Calculated properties

tetragonal nickel niobate (P4₂/mnm, #136)
functional: G0W0 from r2SCAN
spin-conserving E_g^dir (G0W0/r²SCAN): 2.92 eV
exchange splitting of the conduction band minimum from G0W0 on top of r2SCAN: 0.00 eV
G0W0 quasiparticle band gap (r2SCAN starting point): 2.91 eV
valence band edge spin splitting (G0W0 on r2SCAN): 0.00 eV
observed: NiNb2O6 (columbite-type orthorhombic, Pbcn): band gap 2.2 eV